{"compound": "Na2ZnSiTe4", "space_group": "I-4, no. 82", "method": "PET-OMAD-S (machine-learned potential)", "conventional cell volume [Å³]": 512.0, "number of formula units Z": 2}
{"compound": "Rb2Zn2OS2", "space_group": "C2/m, no. 12", "method": "GAM", "cell volume V (14 atoms) [Å³]": 327.8}